Computed values

[r2SCAN meta-GGA] Gd2S3-type Sc2O3 (space group Pnma): volume of the unit cell = 206.4 Å³, number of atoms in the cell = 20
[PET-MAD-S 1.6 (machine-learned potential)] CaZnGeSb2 (space group P-6m2): volume of the unit cell = 288.0 Å³, number of formula units Z = 2, volume per atom = 28.80 Å³